Computed values

SrCaAs2 in P-62m by r2SCAN+rVV10 and r2SCAN -> dimensionless Fröhlich coupling strength for electrons 0.795, polaron binding energy for electrons 21 meV, m*_pol (electron) 0.32 m₀, Fröhlich electron-phonon coupling parameter for holes 0.799, polaron binding energy Ep (holes) 21 meV, polaron effective mass mp* (holes) 0.62 m₀
MgZnSe2 in Pmn2_1 by r2SCAN+rVV10 and r2SCAN -> dimensionless Fröhlich coupling strength for electrons 0.540, polaron binding energy for electrons 19 meV, m*_pol (electron) 0.19 m₀, Fröhlich electron-phonon coupling parameter for holes 1.25, polaron binding energy Ep (holes) 46 meV, mean polar LO phonon energy 36 meV
cubic double perovskite strontium aluminum niobate by r2SCAN meta-GGA -> dimensionless Fröhlich coupling strength for electrons 2.93, polaron binding energy for electrons 235 meV, m*_pol (electron) 2.3 m₀, Fröhlich electron-phonon coupling parameter for holes 3.36, polaron binding energy Ep (holes) 271 meV, polaron effective mass mp* (holes) 4.0 m₀
Ca6HfO8 in Fm-3m by r2SCAN meta-GGA -> dimensionless Fröhlich coupling strength for electrons 2.59, polaron binding energy for electrons 190 meV, m*_pol (electron) 1.3 m₀, Fröhlich electron-phonon coupling parameter for holes 5.22, polaron binding energy Ep (holes) 401 meV, polaron effective mass mp* (holes) 18 m₀
Sc6SeO12 in R-3 by r2SCAN meta-GGA -> dimensionless Fröhlich coupling strength for electrons 3.11, polaron binding energy for electrons 259 meV, m*_pol (electron) 3.9 m₀, mean polar LO phonon energy 80 meV
Ag2GeS3 in Cc by r2SCAN meta-GGA -> dimensionless Fröhlich coupling strength for electrons 0.393, polaron binding energy for electrons 11 meV, m*_pol (electron) 0.18 m₀, Fröhlich electron-phonon coupling parameter for holes 0.879, polaron binding energy Ep (holes) 24 meV, mean polar LO phonon energy 27 meV
Y2MoSiO8 in I-4 by r2SCAN meta-GGA -> dimensionless Fröhlich coupling strength for electrons 5.24, polaron binding energy for electrons 362 meV, Fröhlich electron-phonon coupling parameter for holes 6.96, mean polar LO phonon energy 64 meV
LiY3Si2O8F2 in C2/c by r2SCAN meta-GGA -> dimensionless Fröhlich coupling strength for electrons 3.59, polaron binding energy for electrons 235 meV, m*_pol (electron) 2.1 m₀, mean polar LO phonon energy 62 meV